First-principles data

copper magnesium selenide CuMgSe2 [Cmc2_1] by r2SCAN meta-GGA → unit cell volume (Z = 4) 349.0 Å³
Ge5Sn [Imm2] by DFT-LDA → unit cell volume 294.3 Å³, number of formula units Z 2, volume per atom 24.52 Å³
Fe3CuSb4Te4 [Pm] by PET-OMat-S (machine-learned potential) (remark: not the ground state) → conventional cell volume (Z = 1) 353.9 Å³
Sn2GeTe3 [P-3m1] by DFT (PBE) → unit cell volume 184.1 Å³, number of atoms in the cell 6
LaBiZnO4 [P21/c] by r²SCAN+rVV10 → volume of the conventional unit cell (28 atoms) 440.7 Å³
Ta5TiCN5 [P3m1] by DFT (PBEsol) → unit cell volume (Z = 1) 126.7 Å³
LaCuHf2O6 [P4/mmm] by r²SCAN+D3(BJ) → unit cell volume (Z = 1) 134.1 Å³
intermetallic DyCd2 [P6/mmm] by r2SCAN meta-GGA → cell volume V (3 atoms) 72.00 Å³
Cu2InAlO4 [C2/m] by SevenNet-l3i5 (machine-learned potential) → unit cell volume 194.9 Å³, number of formula units Z 2
HgZn4Se4Te [Imm2] by vdW-DF3-opt2 → conventional cell volume 505.1 Å³, number of formula units Z 2
rutile-type SiO2 by MACE-MPA-0+D3(BJ) (machine-learned potential) → unit-cell volume 47.91 Å³, number of atoms in the cell 6
molybdenum boride MoB3 [R-3m] by r2SCAN meta-GGA → conventional cell volume (hexagonal axes) 220.0 Å³, number of formula units Z 6, volume per atom 9.166 Å³